Computed values

We ran DFT-r2SCAN on Mo3Si (space group P42/nbc) and found that its shear modulus is 118 GPa and its Young's modulus is 307 GPa. When Mo3Si (Pm-3n) is measured, the Young's modulus is 294.2 GPa (293 K).